When SnO$_{2}$ (I4/m, tetragonal) is calculated with r2SCAN, the unit-cell volume is 362.2 Å³ and the number of formula units Z is 8.